Task: estimate the r²SCAN+rVV10 result for (H$_{3}$O)Ga(H$_{5}$O$_{2}$)F$_{5}$·2H$_{2}$O in Pc, No. 7.
Answer: distance to the next valence band 0.00 eV

Task: estimate the r²SCAN+rVV10 result for ZnAl$_{2}$Te$_{2}$Se$_{2}$ in C2, No. 5.
Answer: distance to the next valence band 0.30 eV

Q: What does r2SCAN give for SrAcNpN$_{4}$ (strontium actinium neptunium nitride) in I4mm, No. 107?
A: The distance to the next valence band is 0.00 eV.

Q: What does r²SCAN+rVV10 give for AgIn$_{5}$Se$_{8}$ (silver indium selenide) in P$\bar{4}$2m, No. 111?
A: The distance to the next valence band is 0.00 eV.